DFT results

* monoclinic Ga2O3, nearest-neighbor S_O–Ti_Ga pair: HSE06 (remark: shallow levels aren't counted) min. stable charge state 0 e